First-principles data

* WMo15 [Cmmm]: DFT (r2SCAN) permittivity at 633 nm (ε1) 3.9, permittivity at 633 nm (ε2) 32